tetragonal CaYPt<sub>2</sub> (No. 123); DFT-PBEsol; cell volume V 82.27 Å³; number of formula units Z 1